First-principles data

| Formula | Space group | System | Functional | Remark | Heat of solution at saturation [eV] | Change of volume [Å³ per solute atom] |
|---|---|---|---|---|---|---|
| Sr2CoScAsO3 | P4/nmm | dilute Y solute | r2SCAN | it replaces Sc | 0.73 | 10.6 |
| B20 CoSi | P213 | dilute Pt solute | r2SCAN | it replaces Co | 0.92 | 7.2 |